AgYLaCa (P4mm)
functional: r²SCAN
remark: doubtful
mean carrier speed at the Fermi energy: 2.445 10⁵ m/s

ZnGa2In (P4/mmm), with the lattice vectors of InGa2Sn
functional: WC
remark: doubtful
mean carrier speed at the Fermi energy: 10.41 10⁵ m/s

AuInAg2 (P4/mmm)
functional: rSCAN
remark: doubtful
mean carrier speed at the Fermi energy: 10.18 10⁵ m/s